Crystal & Symmetry & Functional & Remark & Result \\
\hline
Co1 O6 Ti1 Y2 & P4/mmm, No. 123 & GGA-PBE & - & conventional cell volume (10 atoms) 111.5 Å³; volume per atom 11.15 Å³ \\
Co1 H6 Ni1 O6 & P1, No. 1 & r2SCAN+U+rVV10 & - & conventional cell volume (14 atoms) 94.08 Å³ \\
Al1 Sn3 & P$\bar{6}$m2, No. 187 & GGA-PBE & - & conventional cell volume (Z = 1) 101.6 Å³ \\
Pb1 V1 Zr1 & I4/mmm, No. 139 & r²SCAN & - & conventional cell volume (12 atoms) 244.6 Å³ \\
In3B3As4Sb2 & P3m1 & r²SCAN & - & conventional cell volume (12 atoms) 270.8 Å³ \\
Ge1 Ir1 Ru1 Zn1 & F$\bar{4}$3m, No. 216 & r²SCAN & - & conventional cell volume 215.5 Å³; number of formula units Z 4 \\
Br5 Ir1 Na2 & P4/mmm, No. 123 & MACE-MPA-0 (machine-learned potential) & - & conventional cell volume (Z = 1) 259.2 Å³; volume per atom 32.40 Å³ \\
F1 Li1 & R$\bar{3}$m, No. 166 & r²SCAN & - & conventional cell volume (hexagonal axes) 143.5 Å³; number of atoms in the cell 18 \\
Cd(OH)2 & P-3m1 & r2SCAN+D3 & - & conventional cell volume (5 atoms) 48.75 Å³ \\
Lu2 O6 S1 & C2/c, No. 15 & r²SCAN & - & conventional cell volume 403.6 Å³; number of atoms in the cell 36; volume per atom 11.21 Å³ \\
Hg5 Mg3 S6 Se2 & P3m1, No. 156 & PET-OMat-S (machine-learned potential) & - & conventional cell volume 423.0 Å³; number of formula units Z 1 \\
Fe1 Mn2 Zn1 & P4/mmm, No. 123 & r²SCAN & doubtful: it relaxed to a cell whose proportions differ from the given one's by over 8% & conventional cell volume 54.50 Å³; number of formula units Z 1 \\